1. Au4Mn2Li3 in C2/m: HSE06 (remark: another spin order may be lower) total spin moment per formula unit 9.30 μB
2. V2Ga4O9 in P-3c1, trigonal: HSE06 total spin moment per formula unit 0.00 μB
3. GeO2 in Fdd2, orthorhombic: r²SCAN total spin moment per formula unit 0.00 μB
4. FeLaGe in I41md, tetragonal: r2SCAN+SOC (remark: not the ground state) total spin moment per formula unit 2.74 μB
5. Ni3Mn in P63/mmc, hexagonal: r2SCAN+rVV10 total spin moment per formula unit 5.75 μB
6. Mn3PtC in P-4m2: PBEsol total spin moment per formula unit 0.00 μB
7. As3P in R3: r²SCAN total spin moment per formula unit 0.00 μB
8. PdCeSb in P63mc, hexagonal: r²SCAN total spin moment per formula unit 1.01 μB
9. SnCdAg2Se3S in Cm, monoclinic: r2SCAN+rVV10 total spin moment per formula unit 0.00 μB
10. Zn2SrSb2 in P-3m1, trigonal: r²SCAN total spin moment per formula unit 0.00 μB
11. Sn2GaTa5 in I4/mcm, tetragonal: r²SCAN total spin moment per formula unit 0.00 μB
12. AlLi5Si2O8 in C2, monoclinic: r2SCAN+rVV10 total spin moment per formula unit 0.00 μB
13. HgLi4P2 in Cc, monoclinic: r2SCAN+rVV10 total spin moment per formula unit 0.00 μB
14. FeCo5Pd in R3m: PBEsol (remark: another spin order may be lower) total spin moment per formula unit 11.00 μB
15. CdMg3Se4 in P-43m, cubic: r2SCAN+rVV10 total spin moment per formula unit 0.00 μB
16. Nb3B2 in P4/mbm: MS2 total spin moment per formula unit 0.00 μB
17. Sc6CS2 in P21/c, monoclinic: r²SCAN total spin moment per formula unit 0.68 μB
18. C14H18CoN12O8 in P-1, triclinic: r2SCAN+rVV10 total spin moment per formula unit 3.00 μB
19. IrRhBi2Ba4O10 in P-1, triclinic: r²SCAN total spin moment per formula unit 0.00 μB
20. SnK2F6 in P42/mnm, tetragonal: r²SCAN total spin moment per formula unit 0.00 μB
21. PdZnTlF6 in Imma, orthorhombic: r²SCAN total spin moment per formula unit 0.00 μB
22. Tm2BaS4 in Pnma, orthorhombic: HSE06 (remark: 4f moments left out) total spin moment per formula unit 0.00 μB
23. Mn3ErB2 in P6/mmm, hexagonal: r²SCAN (remark: 4f moments left out) total spin moment per formula unit 6.67 μB
24. Li2SiP2 in I-42d: r²SCAN total spin moment per formula unit 0.00 μB
25. RuTiCa2O6 in P21/c, monoclinic: r²SCAN total spin moment per formula unit 2.0 μB
26. alpha-As2Te3 in C2/m, monoclinic: r2SCAN+D4 total spin moment per formula unit 0.00 μB
27. Sc6As5Se in R3m, rhombohedral: r²SCAN total spin moment per formula unit 0.00 μB
28. IrBiSe in P213, cubic: PBE total spin moment per formula unit 0.00 μB
29. IrCo3Fe2Ti6 in I4mm, tetragonal: r²SCAN (remark: doubtful; another spin order may be lower) total spin moment per formula unit 3.54 μB
30. Mn3GeTe4 in I-42m, tetragonal: r2SCAN+rVV10 (remark: not the ground state) total spin moment per formula unit 15.00 μB
31. In2MgGeP4 in Pmn21, orthorhombic: r²SCAN total spin moment per formula unit 0.00 μB
32. NbHf3C4 in R-3m, rhombohedral: r²SCAN total spin moment per formula unit 0.00 μB